{"compound": "Sn6 Sr2 Zn3", "space_group": "Cmcm, #63", "method": "HSEsol", "ρ_calc [g cm⁻³]": 6.52, "E_compound − E_competing phases [meV per atom]": 4}
{"compound": "O28 Ru1 Si7 Y8", "space_group": "Cm, #8", "method": "r²SCAN0", "ρ_calc [g cm⁻³]": 4.21, "E_compound − E_competing phases [meV per atom]": 55}
{"compound": "ZrIBr2", "space_group": "Pmmn", "method": "r²SCAN+rVV10", "ρ_calc [g cm⁻³]": 4.62, "E_compound − E_competing phases [meV per atom]": 3, "E_coh per atom [eV per atom]": 4.00}
{"compound": "MnInAlS4", "space_group": "I-4", "method": "DFT-r2SCAN", "ρ_calc [g cm⁻³]": 3.32, "E_compound − E_competing phases [meV per atom]": 25, "E_coh per atom [eV per atom]": 4.04}
{"compound": "Al1 Hf4 P1", "space_group": "I422, #97", "method": "DFT-r2SCAN", "ρ_calc [g cm⁻³]": 11.38, "E_compound − E_competing phases [meV per atom]": -16, "DOS(EF) [per eV per atom]": 0.34}
{"compound": "Al3 Co1 Ni1 Pt1", "space_group": "P4mm, #99", "method": "DFT-r2SCAN", "ρ_calc [g cm⁻³]": 8.740, "mean nearest-neighbour distance [Å]": 2.498, "lattice parameter a [Å]": 2.844, "lattice parameter c [Å]": 9.248, "Co-site bond length averaged over the 14 nearest neighbours [Å]": 2.649}
{"compound": "Ga1 Si4 Te1", "space_group": "R3m, #160", "method": "r²SCAN+D4", "ρ_calc [g cm⁻³]": 3.69, "E_compound − E_competing phases [meV per atom]": 24}
{"compound": "Ba1 O6 Sr5", "space_group": "C2/m, #12", "method": "r²SCAN+rVV10", "ρ_calc [g cm⁻³]": 5.27, "E_compound − E_competing phases [meV per atom]": 16, "E_coh per atom [eV per atom]": 5.41}
{"compound": "silver hexathiohypodiphosphate", "space_group": "Imm2, #44", "method": "DFT-PBEsol", "ρ_calc [g cm⁻³]": 4.617, "mean nearest-neighbour distance [Å]": 2.247, "lattice parameter a [Å]": 4.127, "cell parameter along the b axis [Å]": 11.01, "lattice parameter c [Å]": 5.428, "P-site bond length averaged over the 4 nearest neighbours [Å]": 2.169}
{"compound": "As2 Ti1 V1 Zr2", "space_group": "Immm, #71", "method": "DFT-r2SCAN", "ρ_calc [g cm⁻³]": 6.958, "mean nearest-neighbour distance [Å]": 2.677, "average bond length from Ti to its 8 closest atoms [Å]": 2.654, "average bond length from V to its 8 closest atoms [Å]": 2.646}
{"compound": "Fe5 Te4", "space_group": "C2/m, #12", "method": "DFT-r2SCAN", "ρ_calc [g cm⁻³]": 7.21}
{"compound": "a-Ca0.59Zr0.2Ti0.16P0.05", "method": "DFT-r2SCAN", "remark": "a learned potential made the glass; the alloy has partly unmixed", "density d [g cm⁻³]": 2.57}